| Compound | Space group | Method | Result | observed |
|---|---|---|---|---|
| VOSe | P3m1, trigonal | r²SCAN+rVV10 | energy above hull 184 meV/atom; cohesive energy 5.11 eV/atom; states at Fermi level 0.61 per eV per atom; unenhanced Sommerfeld coefficient 4.35 mJ/(mol K²); density 5.19 g/cm³ | - |
| Ta₅Nb₆Rh | Cmmm, orthorhombic | r2SCAN meta-GGA | energy above hull 45 meV/atom; cohesive energy 7.08 eV/atom; states at Fermi level 1.01 per eV per atom; unenhanced Sommerfeld coefficient 28.6 mJ/(mol K²); density 12.31 g/cm³; formation energy with spin-orbit coupling -0.098 eV/atom | - |
| Hägg carbide (Fe₅C₂) | - | r2SCAN meta-GGA | energy above hull 173 meV/atom; cohesive energy 5.33 eV/atom; states at Fermi level 0.46 per eV per atom; unenhanced Sommerfeld coefficient 7.56 mJ/(mol K²); density 7.66 g/cm³ | - |
| Sr5Sb3 | P63/mcm | r²SCAN+rVV10 | energy above hull 0.0 meV/atom; cohesive energy 3.49 eV/atom; states at Fermi level 0.04 per eV per atom; unenhanced Sommerfeld coefficient 0.72 mJ/(mol K²); density 4.60 g/cm³; formation energy with spin-orbit coupling -1.224 eV/atom | - |
| V₅W₅Mo₂ | C2/m, monoclinic | r2SCAN meta-GGA | energy above hull 10 meV/atom; cohesive energy 6.30 eV/atom; states at Fermi level 0.61 per eV per atom; unenhanced Sommerfeld coefficient 17.2 mJ/(mol K²); density 12.83 g/cm³; formation energy with spin-orbit coupling -0.086 eV/atom | - |
| V₃GaC₂ | P6₃/mmc, hexagonal | a learned potential, harmonic, on a structure that the potential relaxed and DFT didn't | ratio of the lowest phonon gap's upper edge to its lower (1 if there is no gap) by a learned potential 1.67; zero-point energy by a learned potential 70.9 meV per atom; vibrational entropy at 298 K by a learned potential 105.6 J/(mol K) | - |
| Cu₂GeSe₃ | Cc, monoclinic | r2SCAN meta-GGA | vibrational entropy (50 K) 30.6 J/(mol K); vibrational entropy (100 K) 84.6 J/(mol K); vibrational entropy (200 K) 168.0 J/(mol K); vibrational entropy (298 K) 223.2 J/(mol K); vibrational entropy (600 K) 325.2 J/(mol K); vibrational entropy (1000 K) 400.8 J/(mol K) | Cu2GeSe3 (Imm2): standard entropy = 233.3 J/(mol K) (298 K, EMF) |
| Ba4Ni3CoS8 | Amm2 | r2SCAN meta-GGA | energy above hull 29 meV/atom; cohesive energy 4.59 eV/atom; states at Fermi level 0.31 per eV per atom; unenhanced Sommerfeld coefficient 11.7 mJ/(mol K²); density 4.78 g/cm³ | - |